monteponite (CdO), (100) facet, top layer CdO, then CdO by r2SCAN → E_surf 0.8 J/m^2 [expt.: CdO (Fm-3m): mean surface energy 0.5 J/m² (rough surface enthalpy from heat of dissolution of powder, heat of solution calorimetry)]
Mo₂PtNi in #25 by SevenNet-0 (machine-learned potential) → average volume per atom 15 Å³ per atom
MoCu₃S₄ in #215 by r2SCAN → average volume per atom 20 Å³ per atom
Ti₅Mo₃ in #123 by PBEsol → density of states N(E) averaged over approximately E_F ± 0.2 eV 1.591 states/eV per atom
Rb₂WCl₄F₂ in #12 by r2SCAN+U+rVV10 shifted to the HSE06 gap → calculated onset–gap separation (E_onset − E_gap) 1.70 eV, absorption coefficient at 589 nm from direct transitions 0.00 per μm, maximum theoretical PV efficiency for a 0.5-micrometer-thick absorber (direct absorption only) 2.4 %
HfPd₅Al in #123, neutral Al on the Pd site (11-fold site), 56-atom supercell, elemental reference states by r2SCAN → E_f 0.3 eV
Cu₂MgO₄ in #141 by r2SCAN → calculated band gap 0.8 eV
Ca₂TiSnSi₂O₁₀ in #2, F-for-O substitution, Wyck. 2i, x/a = 0.27, y/b = 0.39, z/c = 0.6 by r2SCAN with HSE06 band edges (remark: further charges may be stable) → unpaired electron number in the q = +1 state 0.00, unpaired electron number in the q = 0 state 1
CaB₃O₅(OH) in #33 by r2SCAN → formation energy -2.6 eV/atom
CaMg₂Ag₃ in #123 by r2SCAN → Mg NQCC (absolute value) 1.05 MHz, max. NQR freq. (Mg) 0.314 MHz
C₄H₈Br₄O₂Sn in #60 by r2SCAN+rVV10 → energy above the convex hull 145 meV/atom, cohesion energy 3.87 eV/atom, density 3.24 g cm⁻³, formation energy with SOC -0.467 eV/atom
Hf₂SnC MAX phase in #194 by r2SCAN → modulus of rigidity (G) 93.5 GPa, Young's modulus (Y) 232 GPa, Poisson's ratio 0.24, density 11.7 g cm⁻³, incompressibility K 147 GPa, universal anisotropy factor A_U 0.10 [expt.: Young's modulus 237 GPa (211 MAX phase), density 11.8 g/cm³ (theoretical density from lattice parameters), bulk modulus 169 GPa (MAX phase)]
MgHgZn2S4 in I-42m by PET-OMat-S+D3(BJ) (machine-learned potential) → formation energy -0.8 eV/atom
La₃Co in #62, (100) facet, 10.4 Å thick film by r2SCAN → mean nearest-neighbour distance 2.614 angstrom, slab thickness between the outermost nuclei 9.499 angstrom, minimum nearest-neighbour distance 2.243 angstrom
Sr₂ScWO₆ in #148 by r2SCAN+U → electron effective mass m* 0.90 mₑ
Ag₂Ga₂S₃Te in #5, Br-for-S substitution (site 1 of 2), substituted fraction x = 1/12 by vdW-DF3-opt2 → calculated largest gap near E_F 0.574 eV, calculated E_gap (HOMO-LUMO) 0.000 eV